Computed values

| Formula | Symmetry | System | Theory | Remark | Result |
|---|---|---|---|---|---|
| Sr7Mo4O19 (strontium molybdenum oxide) | C2/m | - | HSEsol | - | calculated smallest direct band-gap energy E_g,dir 3.58 eV; crystal density 5.67 g/cm³; formation energy ΔE_cp relative to the most competing phases 7 meV atom⁻¹ |
| Ca2NbO3N | Cmc21 | - | r²SCAN | - | Ca root mean square displacement (1D RMSD) at 298 K 0.081 Å; Nb root mean square displacement (1D RMSD) at 298 K 0.062 Å; O root mean square displacement (1D RMSD) at 298 K 0.084 Å; N root mean square displacement (1D RMSD) at 298 K 0.084 Å |
| V5Si | Cmmm | - | optPBE-vdW | - | V/N 13.3 Å3/atom |
| Cd2AsBr | I-42d | - | Boltzmann equation in r2SCAN+rVV10 | - | off-diagonal fraction κ_OD/κ_L at 300 K (BTE, r2SCAN) 18.00 %; ratio of κ_L in the most conductive direction to that in the least conductive at 300 K (Boltzmann transport, r²SCAN) 1.05; lowest directional κ_L at 300 K (r2SCAN, phonon BTE) 0.68 W/(m K); average phonon broadening relative to mode frequency at 300 K from the BTE with the r2SCAN functional 7.90 %; r²SCAN+rVV10 κ_l,avg at T = 300 K 0.70 W/(m K) |
| VOF3 | Cmc2_1 | isolated sheet, thickness of 2 layers | PET-OMAD-S+D3(BJ) (machine-learned potential) | - | cleaving energy 0.24 J/m² |
| Al2(B3O7)(OH) | Pnma | - | r²SCAN | - | formation energy relative to the convex hull 1 meV atom⁻¹; atomization energy per atom 6.32 eV atom⁻¹; crystal density 2.04 g/cm³ |
| zinc blende InP | - | Mn diffusing interstitially, charge state +2, unpaired electrons: 5 | HSE | - | three-dimensional diffusion barrier 0.93 eV |
| K2MgB4N4H20 | I4_1/a | - | r²SCAN | has imaginary modes; without LO-TO splitting | highest phonon wavenumber at q = 0 (without LO–TO splitting) 3498 1/cm |
| CdZn3SeS3 | Cm | - | HSE | - | calculated band-gap energy 2.66 eV |
| Ba5Ru2O10 (barium ruthenium oxide) | P6_3/mmc | - | r²SCAN | - | enthalpy of formation -2.35 eV atom⁻¹ |
| Ba-In compound BaIn | Cmcm | n-type carriers | r2SCAN with spin–orbit coupling | The undoped crystal's own electrons and holes change the coefficient by 10 μV/K or more up to 10²¹ per cm³ at 300 K, up to 10²¹ at 600 K and up to 10²¹ at 900 K, and the second set's often at heavier doping and lower temperature too. Those values, of which some even have their sign reversed, hang on the overlap, and on giving electrons and holes the same relaxation time. r2SCAN can close a real gap. HSE06 gives these bands no gap | maximum power factor per unit relaxation time (PF/τ) at 300 K 2.6 ×10¹⁰ W/(m K² s); maximum power factor per unit relaxation time (PF/τ) at 600 K 5.8 ×10¹⁰ W/(m K² s); maximum power factor per unit relaxation time (PF/τ) at 900 K 7.7 ×10¹⁰ W/(m K² s) |
| Mg-Ni-Ag compound Mg6NiAg5 | Immm | - | r²SCAN | - | per-atom electron population of the occupied Ni(3d) states 9.1; Ni 3d-band center vs. E_F (occupied states) -1.35 eV; per-atom electron population of the occupied Ag(4d) states 9.9; Ag 4d-band center vs. E_F (occupied states) -5.40 eV |
| Sc5Ni4Au | P4/mmm | - | r²SCAN | - | calculated band-gap energy 0.00 eV |
| Ag8ZnGa6 | R-3 | - | r²SCAN | - | Drude plasma energy ħΩ_p 4.39 eV; √⟨v_F²⟩ 7.08 ×10⁵ m/s; λ × ρ_0 19.4 ×10⁻¹⁶ Ω m²; ω_p,min 4.07 eV; max. plasma freq. 4.54 eV; electrical resistivity times electron mean free path (ρ·λ) for transport along the best axis 18.6 ×10⁻¹⁶ Ω m² |
| BaY2Si2O7F2 | P-1 | - | r²SCAN | - | pressure derivative of the band gap 48.9 meV/GPa; calculated change in band gap per unit volumetric strain -4.26 eV; calculated logarithmic volume derivative of the minimum direct bandgap -4.28 eV; incompressibility K 87.2 GPa |
| Ba-Pd-Zn compound Ba3Pd2Zn3 | Cmcm | - | r²SCAN | - | V/N 27.6 Å3/atom |
| Ba-Cu-Sn compound BaCu2Sn2 | P4/nmm | - | r²SCAN | - | V/N 23.5 Å3/atom |
| amorphous 64.2SnO2–23.5In2O3–12.3ZnO (mol%) | - | - | r2SCAN+rVV10 | a learned potential made the glass; this method failed its lab check; its conductivities tend to be low | diffuson thermal conductivity (Allen-Feldman) at 300 K 0.813 W/(m K); α(300 K) 0.327 mm²/s |
| Sr-Rh-Sn compound SrRh2Sn2 | Cmme | Bi dopant on a Sn site (5-fold site), on 1 of 12 sublattice sites | optB88-vdW | doubtful: it includes the strain energy of another functional's geometry | energy of substitution 0.66 eV |
| crystalline WAlN2 on amorphous ZrO2 with 4.5 O/nm² between them | - | - | r²SCAN | a learned potential made the glass; this method failed its lab check | eWF 3.955 eV |
| layered LiRhO2 | - | (11-20) facet, 4.6 Å thick layer | HSE | doubtful: the run may have ended in a false, metastable or unconverged electronic or spin state | conduction band minimum below the vacuum level 4.56 eV |
| K3Cu2FeCl9 (potassium copper iron chloride) | P-3m1 | - | HSE | - | maximum absolute site-projected moment within Fe spheres 4.07 Bohr magnetons; maximum absolute site-projected moment within Cu spheres 0.27 Bohr magnetons |
| Ca-Ir-Zn-Al compound CaIrZnAl | Cmc2_1 | - | r²SCAN | - | electronic DOS at the Fermi energy 0.51 per eV per atom |
| Cu-Ag compound Cu7Ag | P4/mmm | - | r²SCAN | - | reflectance at 450 nm 60 %; reflectance at 550 nm 68 %; reflectance at 633 nm 74 %; reflectance at 650 nm 76 % |
| BaSr5TiRu3TaO18 | R3 | - | r²SCAN | - | net magnetization 0.00 μ_B/atom |
| R-3m BaSiF6(10-10) on Fddd InOF(011) | - | - | r2SCAN+rVV10 with HSE06 band edges | - | valence-band edge of BaSiF6 above that of InOF -2.47 eV; conduction-band edge of BaSiF6 above that of InOF 4.70 eV |
| KHg2ZnF8 (potassium mercury zinc fluoride) | P-1 | - | r²SCAN | - | calculated band gap with SOC 0.00 eV |
| SrLuCuS3 (strontium lutetium copper sulfide) | Cmcm | - | r²SCAN | - | dimensionless Fröhlich coupling strength for electrons 1.62; e⁻ polaron binding energy 51 meV; electron polaron effective mass 0.80 mₑ; hole Fröhlich coupling constant 1.95; hole polaron binding energy 62 meV; m* (hole polaron) 1.2 mₑ |
| Th-Co-Ga compound ThCoGa | P-62m | - | r²SCAN | - | interband contribution to ε_2 at 3 eV 19; interband contribution to ε_2 at 5 eV 10 |
| Fe-Pt-Ga compound Fe5Pt6Ga | Immm | - | r²SCAN | - | electronic DOS at the Fermi energy 0.46 per eV per atom |
| Ag5(AsO4)Se | P4/nmm | - | r²SCAN | - | size of the O NMR quadrupolar coupling C_Q 6.74 MHz; frequency of the uppermost O NQR line 2.02 MHz; EFG tensor eigenvalue V_zz for Se 7.55 ×10²¹ V/m²; (V_xx − V_yy)/V_zz at the Se site 0.00 |
| NiSbO2Cl | P21/m | - | r2SCAN+U+rVV10 | - | V/N 15.6 Å3/atom |